DFT results

1. cesium bismuth selenide CsBiSe2 (R-3m), at the lattice parameters of TlBiSe2: GGA-PBEsol computed direct band gap 1.100 eV